First-principles data

r2SCAN run on NaLiMoO4 (space group Cmcm) finished: cell volume V = 374.1 Å³, number of atoms in the cell = 28
BLYP run on BNbO4 (space group F-43m) finished: volume of the unit cell = 454.0 Å³, number of atoms in the cell = 24, volume per atom = 18.91 Å³
PBE0 run on Rb2PoF6 (space group I4/m) finished: cell volume V (18 atoms) = 509.2 Å³, volume per atom = 28.29 Å³
r2SCAN run on In4Si3O8 (space group C2) finished: unit cell volume = 510.3 Å³, number of formula units Z = 2
PBE+D3(BJ) run on monoclinic yttrium tantalum bromide YTaBr8 (space group P2, No. 3) finished: conventional cell volume = 325.3 Å³, number of atoms in the cell = 10
MACE-MPA-0 (machine-learned potential) run on trigonal zirconium vanadium nitride ZrV2N3 (space group P-3m1, No. 164) finished: unit cell volume (6 atoms) = 58.99 Å³
GFN1-xTB (tight binding) run on orthorhombic SnGeSi14 (space group Amm2, No. 38) finished: unit cell volume = 723.6 Å³, number of formula units Z = 2
r2SCAN run on tetragonal tantalum telluride Ta3Te2 (space group I4/mmm, No. 139) finished: unit cell volume = 231.1 Å³, number of atoms in the cell = 10